{"compound": "Pd8Ga2Sn", "space_group": "Immm, #71", "method": "r²SCAN", "energy above hull [meV/atom]": 34, "cohesive energy [eV/atom]": 4.30, "states at Fermi level [per eV per atom]": 0.32, "unenhanced Sommerfeld coefficient [mJ/(mol K²)]": 8.2, "density [g/cm³]": 10.78, "formation energy with spin-orbit coupling [eV/atom]": -0.506}
{"compound": "YRuAl11", "space_group": "C2/m, #12", "method": "r²SCAN", "energy above hull [meV/atom]": 62, "cohesive energy [eV/atom]": 4.13, "states at Fermi level [per eV per atom]": 0.37, "unenhanced Sommerfeld coefficient [mJ/(mol K²)]": 11.4, "density [g/cm³]": 3.75}
{"compound": "SrCuVSe3", "space_group": "P2_1/m, #11", "method": "r²SCAN", "energy above hull [meV/atom]": 64, "cohesive energy [eV/atom]": 4.22, "states at Fermi level [per eV per atom]": 0.36, "unenhanced Sommerfeld coefficient [mJ/(mol K²)]": 5.04, "density [g/cm³]": 5.49}
{"compound": "BaPd6Al12", "space_group": "R-3m, #166", "method": "r²SCAN", "energy above hull [meV/atom]": 59, "cohesive energy [eV/atom]": 4.31, "states at Fermi level [per eV per atom]": 0.25, "unenhanced Sommerfeld coefficient [mJ/(mol K²)]": 11.0, "density [g/cm³]": 5.52}
{"compound": "Y6Ni20P13", "space_group": "P-6, #174", "method": "r²SCAN", "energy above hull [meV/atom]": 0.0, "cohesive energy [eV/atom]": 5.12, "states at Fermi level [per eV per atom]": 0.54, "unenhanced Sommerfeld coefficient [mJ/(mol K²)]": 49.9, "density [g/cm³]": 6.83}
{"compound": "ordered YIn0.2Al0.8", "space_group": "P4/mmm, #123", "method": "r²SCAN", "energy above hull [meV/atom]": 54, "cohesive energy [eV/atom]": 4.20, "states at Fermi level [per eV per atom]": 0.35, "unenhanced Sommerfeld coefficient [mJ/(mol K²)]": 1.64, "density [g/cm³]": 4.61}
{"compound": "MoCr3Pd12", "space_group": "P4/mmm, #123", "method": "r²SCAN", "energy above hull [meV/atom]": 15, "cohesive energy [eV/atom]": 4.21, "states at Fermi level [per eV per atom]": 0.95, "unenhanced Sommerfeld coefficient [mJ/(mol K²)]": 36.0, "density [g/cm³]": 10.7}
{"compound": "CaAg4Au8", "space_group": "I4/mmm, #139", "method": "r²SCAN", "energy above hull [meV/atom]": 71, "cohesive energy [eV/atom]": 3.33, "states at Fermi level [per eV per atom]": 0.24, "unenhanced Sommerfeld coefficient [mJ/(mol K²)]": 7.4, "density [g/cm³]": 13.75, "formation energy with spin-orbit coupling [eV/atom]": -0.167}